First-principles data

| crystal | space group | theory | result |
|---|---|---|---|
| ordered Zr0.5Ti0.5N | P4/mmm, no. 123 | r²SCAN | √⟨u_c²⟩ of Zr at 298 K 0.055 Å; r.m.s. amplitude of thermal vibration of Zr transverse to the c-axis at T = 298 K 0.049 Å; √⟨u_c²⟩ of Ti at 298 K 0.065 Å; r.m.s. amplitude of thermal vibration of Ti transverse to the c-axis at T = 298 K 0.080 Å; √⟨u_c²⟩ of N at 298 K 0.063 Å; r.m.s. amplitude of thermal vibration of N transverse to the c-axis at T = 298 K 0.063 Å |
| Pr2O2(CN2) | P-3m1, no. 164 | r²SCAN | √⟨u_c²⟩ of Pr at 298 K 0.076 Å; r.m.s. amplitude of thermal vibration of Pr transverse to the c-axis at T = 298 K 0.073 Å; √⟨u_c²⟩ of C at 298 K 0.082 Å; r.m.s. amplitude of thermal vibration of C transverse to the c-axis at T = 298 K 0.093 Å; √⟨u_c²⟩ of O at 298 K 0.089 Å; r.m.s. amplitude of thermal vibration of O transverse to the c-axis at T = 298 K 0.084 Å |
| AlSnSbO6 | P-31c, no. 163 | r²SCAN | √⟨u_c²⟩ of O at 298 K 0.068 Å; r.m.s. amplitude of thermal vibration of O transverse to the c-axis at T = 298 K 0.063 Å |
| CaAl2Se4 | Cccm, no. 66 | r²SCAN+rVV10 | root-mean-square displacement of calcium atoms along a at 298 K 0.144 Å; r.m.s. amplitude of vibration of calcium parallel to the b axis at 298 K 0.125 Å; √⟨u_c²⟩ of Ca at 298 K 0.119 Å; root-mean-square displacement of aluminum atoms along a at 298 K 0.083 Å; r.m.s. amplitude of vibration of aluminum parallel to the b axis at 298 K 0.109 Å; √⟨u_c²⟩ of Al at 298 K 0.112 Å |
| K2CoO2 | P21/c, no. 14 | r²SCAN+U | root-mean-square displacement of potassium atoms along a at 298 K 0.141 Å; r.m.s. amplitude of vibration of potassium parallel to the b axis at 298 K 0.135 Å; √⟨u_c²⟩ of K at 298 K 0.142 Å; root-mean-square displacement of cobalt atoms along a at 298 K 0.115 Å; r.m.s. amplitude of vibration of cobalt parallel to the b axis at 298 K 0.115 Å; √⟨u_c²⟩ of Co at 298 K 0.124 Å |
| Cd2ZnTe2Se | Cmc21, no. 36 | r²SCAN+rVV10 | root-mean-square displacement of tellurium atoms along a at 298 K 0.119 Å; r.m.s. amplitude of vibration of tellurium parallel to the b axis at 298 K 0.125 Å; √⟨u_c²⟩ of Te at 298 K 0.128 Å; root-mean-square displacement of selenium atoms along a at 298 K 0.124 Å; r.m.s. amplitude of vibration of selenium parallel to the b axis at 298 K 0.115 Å; √⟨u_c²⟩ of Se at 298 K 0.113 Å |
| paradamite (Zn2(AsO4)(OH)) | - | r²SCAN | root-mean-square displacement of zinc atoms along a at 298 K 0.092 Å; r.m.s. amplitude of vibration of zinc parallel to the b axis at 298 K 0.091 Å; √⟨u_c²⟩ of Zn at 298 K 0.110 Å; root-mean-square displacement of hydrogen atoms along a at 298 K 0.171 Å; r.m.s. amplitude of vibration of hydrogen parallel to the b axis at 298 K 0.174 Å; √⟨u_c²⟩ of H at 298 K 0.131 Å |
| BiAlTeO6 | P312, no. 149 | r²SCAN | √⟨u_c²⟩ of Bi at 298 K 0.073 Å; r.m.s. amplitude of thermal vibration of Bi transverse to the c-axis at T = 298 K 0.077 Å; √⟨u_c²⟩ of Al at 298 K 0.076 Å; r.m.s. amplitude of thermal vibration of Al transverse to the c-axis at T = 298 K 0.061 Å; √⟨u_c²⟩ of Te at 298 K 0.063 Å; r.m.s. amplitude of thermal vibration of Te transverse to the c-axis at T = 298 K 0.053 Å |
| Zr2Pt2AlSb | I-42d, no. 122 | r²SCAN | √⟨u_c²⟩ of Zr at 298 K 0.062 Å; r.m.s. amplitude of thermal vibration of Zr transverse to the c-axis at T = 298 K 0.063 Å; √⟨u_c²⟩ of Pt at 298 K 0.065 Å; r.m.s. amplitude of thermal vibration of Pt transverse to the c-axis at T = 298 K 0.065 Å; √⟨u_c²⟩ of Al at 298 K 0.074 Å; r.m.s. amplitude of thermal vibration of Al transverse to the c-axis at T = 298 K 0.075 Å |
| CaAsP | Pm | r²SCAN | root-mean-square displacement of calcium atoms along a at 298 K 0.101 Å; r.m.s. amplitude of vibration of calcium parallel to the b axis at 298 K 0.091 Å; √⟨u_c²⟩ of Ca at 298 K 0.104 Å; root-mean-square displacement of arsenic atoms along a at 298 K 0.097 Å; r.m.s. amplitude of vibration of arsenic parallel to the b axis at 298 K 0.086 Å; √⟨u_c²⟩ of As at 298 K 0.104 Å |
| Cs2Ge2S5 | C2/c, no. 15 | r²SCAN+rVV10 | root-mean-square displacement of sulfur atoms along a at 298 K 0.164 Å; r.m.s. amplitude of vibration of sulfur parallel to the b axis at 298 K 0.161 Å; √⟨u_c²⟩ of S at 298 K 0.164 Å |
| Gd5V2O12 | C2 | r²SCAN+U | root-mean-square displacement of gadolinium atoms along a at 298 K 0.062 Å; r.m.s. amplitude of vibration of gadolinium parallel to the b axis at 298 K 0.065 Å; √⟨u_c²⟩ of Gd at 298 K 0.065 Å; root-mean-square displacement of vanadium atoms along a at 298 K 0.059 Å; r.m.s. amplitude of vibration of vanadium parallel to the b axis at 298 K 0.064 Å; √⟨u_c²⟩ of V at 298 K 0.074 Å |
| Cu3GeO2(PO4)2 | P21/m, no. 11 | r²SCAN | root-mean-square displacement of phosphorus atoms along a at 298 K 0.068 Å; r.m.s. amplitude of vibration of phosphorus parallel to the b axis at 298 K 0.074 Å; √⟨u_c²⟩ of P at 298 K 0.069 Å; root-mean-square displacement of oxygen atoms along a at 298 K 0.100 Å; r.m.s. amplitude of vibration of oxygen parallel to the b axis at 298 K 0.103 Å; √⟨u_c²⟩ of O at 298 K 0.093 Å |
| CaMgIn4S8 | R3m, no. 160 | r²SCAN | √⟨u_c²⟩ of Ca at 298 K 0.130 Å; r.m.s. amplitude of thermal vibration of Ca transverse to the c-axis at T = 298 K 0.125 Å; √⟨u_c²⟩ of Mg at 298 K 0.113 Å; r.m.s. amplitude of thermal vibration of Mg transverse to the c-axis at T = 298 K 0.140 Å; √⟨u_c²⟩ of In at 298 K 0.127 Å; r.m.s. amplitude of thermal vibration of In transverse to the c-axis at T = 298 K 0.116 Å |
| MgSiAsP | Cc, no. 9 | r²SCAN | root-mean-square displacement of arsenic atoms along a at 298 K 0.089 Å; r.m.s. amplitude of vibration of arsenic parallel to the b axis at 298 K 0.088 Å; √⟨u_c²⟩ of As at 298 K 0.102 Å; root-mean-square displacement of phosphorus atoms along a at 298 K 0.088 Å; r.m.s. amplitude of vibration of phosphorus parallel to the b axis at 298 K 0.088 Å; √⟨u_c²⟩ of P at 298 K 0.087 Å |
| Ba3Y2Cu2PtO10 | C2/m | r²SCAN | root-mean-square displacement of barium atoms along a at 298 K 0.075 Å; r.m.s. amplitude of vibration of barium parallel to the b axis at 298 K 0.081 Å; √⟨u_c²⟩ of Ba at 298 K 0.101 Å; root-mean-square displacement of yttrium atoms along a at 298 K 0.067 Å; r.m.s. amplitude of vibration of yttrium parallel to the b axis at 298 K 0.065 Å; √⟨u_c²⟩ of Y at 298 K 0.066 Å |
| NaBa3PdO6 | R-3c, no. 167 | r²SCAN | √⟨u_c²⟩ of Na at 298 K 0.090 Å; r.m.s. amplitude of thermal vibration of Na transverse to the c-axis at T = 298 K 0.107 Å; √⟨u_c²⟩ of Ba at 298 K 0.085 Å; r.m.s. amplitude of thermal vibration of Ba transverse to the c-axis at T = 298 K 0.083 Å; √⟨u_c²⟩ of Pd at 298 K 0.063 Å; r.m.s. amplitude of thermal vibration of Pd transverse to the c-axis at T = 298 K 0.063 Å |
| TbPd2Ge2 | I4/mmm, no. 139 | r²SCAN | √⟨u_c²⟩ of Tb at 298 K 0.096 Å; r.m.s. amplitude of thermal vibration of Tb transverse to the c-axis at T = 298 K 0.088 Å; √⟨u_c²⟩ of Pd at 298 K 0.103 Å; r.m.s. amplitude of thermal vibration of Pd transverse to the c-axis at T = 298 K 0.097 Å; √⟨u_c²⟩ of Ge at 298 K 0.087 Å; r.m.s. amplitude of thermal vibration of Ge transverse to the c-axis at T = 298 K 0.093 Å |
| chalcopyrite copper gallium telluride | - | r²SCAN+rVV10 | √⟨u_c²⟩ of Cu at 298 K 0.123 Å; r.m.s. amplitude of thermal vibration of Cu transverse to the c-axis at T = 298 K 0.124 Å; √⟨u_c²⟩ of Ga at 298 K 0.106 Å; r.m.s. amplitude of thermal vibration of Ga transverse to the c-axis at T = 298 K 0.108 Å; √⟨u_c²⟩ of Te at 298 K 0.100 Å; r.m.s. amplitude of thermal vibration of Te transverse to the c-axis at T = 298 K 0.100 Å |
| CaZrRuO6 | P-31c, no. 163 | r²SCAN | √⟨u_c²⟩ of O at 298 K 0.104 Å; r.m.s. amplitude of thermal vibration of O transverse to the c-axis at T = 298 K 0.096 Å |
| Cu3PSe4 | I-42m | r²SCAN | √⟨u_c²⟩ of Cu at 298 K 0.128 Å; r.m.s. amplitude of thermal vibration of Cu transverse to the c-axis at T = 298 K 0.130 Å; √⟨u_c²⟩ of P at 298 K 0.087 Å; r.m.s. amplitude of thermal vibration of P transverse to the c-axis at T = 298 K 0.088 Å; √⟨u_c²⟩ of Se at 298 K 0.100 Å; r.m.s. amplitude of thermal vibration of Se transverse to the c-axis at T = 298 K 0.098 Å |
| CaMg3Si4O12 | C2, no. 5 | r²SCAN | root-mean-square displacement of silicon atoms along a at 298 K 0.060 Å; r.m.s. amplitude of vibration of silicon parallel to the b axis at 298 K 0.066 Å; √⟨u_c²⟩ of Si at 298 K 0.061 Å; root-mean-square displacement of oxygen atoms along a at 298 K 0.077 Å; r.m.s. amplitude of vibration of oxygen parallel to the b axis at 298 K 0.085 Å; √⟨u_c²⟩ of O at 298 K 0.078 Å |
| Tm2Cu(SO4)2(TeO3)2 | P-1, no. 2 | r²SCAN | root-mean-square displacement of tellurium atoms along a at 298 K 0.070 Å; r.m.s. amplitude of vibration of tellurium parallel to the b axis at 298 K 0.080 Å; √⟨u_c²⟩ of Te at 298 K 0.078 Å; root-mean-square displacement of sulfur atoms along a at 298 K 0.082 Å; r.m.s. amplitude of vibration of sulfur parallel to the b axis at 298 K 0.077 Å; √⟨u_c²⟩ of S at 298 K 0.077 Å |
| Hf2FePtSb2 | I-42d, no. 122 | r²SCAN | √⟨u_c²⟩ of Hf at 298 K 0.061 Å; r.m.s. amplitude of thermal vibration of Hf transverse to the c-axis at T = 298 K 0.062 Å; √⟨u_c²⟩ of Fe at 298 K 0.062 Å; r.m.s. amplitude of thermal vibration of Fe transverse to the c-axis at T = 298 K 0.062 Å; √⟨u_c²⟩ of Pt at 298 K 0.063 Å; r.m.s. amplitude of thermal vibration of Pt transverse to the c-axis at T = 298 K 0.062 Å |
| Cu3AsS4 | Pmn21 | r²SCAN | root-mean-square displacement of copper atoms along a at 298 K 0.121 Å; r.m.s. amplitude of vibration of copper parallel to the b axis at 298 K 0.118 Å; √⟨u_c²⟩ of Cu at 298 K 0.112 Å; root-mean-square displacement of arsenic atoms along a at 298 K 0.085 Å; r.m.s. amplitude of vibration of arsenic parallel to the b axis at 298 K 0.083 Å; √⟨u_c²⟩ of As at 298 K 0.079 Å |
| YMgInS4 | Imma, no. 74 | r²SCAN | root-mean-square displacement of indium atoms along a at 298 K 0.095 Å; r.m.s. amplitude of vibration of indium parallel to the b axis at 298 K 0.099 Å; √⟨u_c²⟩ of In at 298 K 0.098 Å; root-mean-square displacement of sulfur atoms along a at 298 K 0.097 Å; r.m.s. amplitude of vibration of sulfur parallel to the b axis at 298 K 0.103 Å; √⟨u_c²⟩ of S at 298 K 0.101 Å |
| CsSb(PO4)2 | P-3, no. 147 | r²SCAN | √⟨u_c²⟩ of O at 298 K 0.119 Å; r.m.s. amplitude of thermal vibration of O transverse to the c-axis at T = 298 K 0.099 Å |
| In2CrF6 | P-1, no. 2 | r²SCAN+U | root-mean-square displacement of fluorine atoms along a at 298 K 0.144 Å; r.m.s. amplitude of vibration of fluorine parallel to the b axis at 298 K 0.141 Å; √⟨u_c²⟩ of F at 298 K 0.135 Å |
| RuAsTe | P21/c, no. 14 | r²SCAN | root-mean-square displacement of tellurium atoms along a at 298 K 0.061 Å; r.m.s. amplitude of vibration of tellurium parallel to the b axis at 298 K 0.058 Å; √⟨u_c²⟩ of Te at 298 K 0.058 Å |
| BaMg3Sn2 | C2/m, no. 12 | r²SCAN | root-mean-square displacement of barium atoms along a at 298 K 0.124 Å; r.m.s. amplitude of vibration of barium parallel to the b axis at 298 K 0.110 Å; √⟨u_c²⟩ of Ba at 298 K 0.125 Å; root-mean-square displacement of magnesium atoms along a at 298 K 0.117 Å; r.m.s. amplitude of vibration of magnesium parallel to the b axis at 298 K 0.120 Å; √⟨u_c²⟩ of Mg at 298 K 0.120 Å |
| Sr4PBr5 | C2/m, no. 12 | r²SCAN+rVV10 | root-mean-square displacement of strontium atoms along a at 298 K 0.120 Å; r.m.s. amplitude of vibration of strontium parallel to the b axis at 298 K 0.112 Å; √⟨u_c²⟩ of Sr at 298 K 0.145 Å; root-mean-square displacement of phosphorus atoms along a at 298 K 0.108 Å; r.m.s. amplitude of vibration of phosphorus parallel to the b axis at 298 K 0.099 Å; √⟨u_c²⟩ of P at 298 K 0.111 Å |
| beta-tellurium dioxide | - | r²SCAN+rVV10 | root-mean-square displacement of tellurium atoms along a at 298 K 0.091 Å; r.m.s. amplitude of vibration of tellurium parallel to the b axis at 298 K 0.099 Å; √⟨u_c²⟩ of Te at 298 K 0.103 Å; root-mean-square displacement of oxygen atoms along a at 298 K 0.106 Å; r.m.s. amplitude of vibration of oxygen parallel to the b axis at 298 K 0.111 Å; √⟨u_c²⟩ of O at 298 K 0.134 Å |